Computed values

Ag₅BiS₆ (C2/m, monoclinic) by DFT (r2SCAN) => mean Bader charge on silver atoms 0.54 e, mean Bader charge on bismuth atoms 1.36 e, mean Bader charge on sulfur atoms -0.68 e